Crystal, Symmetry, Theory, Remark, Energy relative to the wurtzite structure [meV/atom]
LaN, P63/mmc, WC, doubtful: it includes the strain energy of another functional's geometry, 211.1